Calculations on Cmcm Nb$_{2}$B$_{3}$ (010) on top of Pm$\bar{3}$m TiRe (110) with r2SCAN+rVV10 yield a separation work of 4.54 J m⁻², a shortest film–substrate distance of 2.56 angstrom and a contact potential of -0.64 eV.